Calculated properties

Formula & Space group & Case & Theory & Electronic specific-heat coefficient γ [mJ/(mol K²)] & expt. \\
\hline
HfTaTi2N4 & Cmmm & - & PBEsol+DMFT & 9.320 & - \\
Mo-Ru-Co compound MoRu$_4$Co$_3$ & Cmm2 & at a pressure of 4.5 GPa & PBEsol+DMFT & 35.208 & - \\
Y-Co-Au compound Y$_3$Co$_7$Au$_2$ & R-3m & - & PBEsol+DMFT & 93.08 & - \\
Pd$_2$Te (palladium telluride) & I4/mmm & (001) slab, 4.1 Å thick film & PBEsol+DMFT & 2.247 & - \\
Rh-Cd-Zn compound RhCd$_2$Zn$_3$ & P4/mmm & - & PBEsol+DMFT & 4.518 & - \\
dicobalt carbide (Co2C) & P-31m & keeping the Co$_2$N lattice & PBEsol+DMFT & 10.185 & - \\
VMoS4 & C2/m & - & PBEsol+DMFT & 8.406 & - \\
YNiB2 & Amm2 & - & PBEsol+DMFT & 7.236 & - \\
W-Mn-Ga compound WMn$_2$Ga & P4/mmm & (110) slab, 4.2 Å thick film & PBEsol+DMFT & 60.80 & - \\
VCo3 & Pm-3m & - & PBEsol+DMFT & 11.436 & - \\
ordered Hf$_{1.5}$Zr$_{0.5}$Pd & P4mm & - & PBEsol+DMFT & 5.478 & - \\
L21 TaNi$_2$Al & - & biaxially strained by -0.5% in the (001) plane & PBEsol+DMFT & 5.488 & unstrained TaNi2Al (Heusler, Fm-3m): Sommerfeld coefficient = 10.008 mJ/(mol K²) \\
Zr-Ta-V compound ZrTaV$_4$ & I2$_1$2$_1$2$_1$ & - & PBEsol+DMFT & 28.848 & - \\
Zr$_6$VNiO$_2$ (zirconium vanadium nickel oxide) & Amm2 & - & PBEsol+DMFT & 37.74 & - \\
Ta4Nb & R-3m & - & PBEsol+DMFT & 15.095 & - \\
RhPtCu$_2$Te$_8$ (rhodium platinum copper telluride) & C2/m & - & PBEsol+DMFT & 12.95 & - \\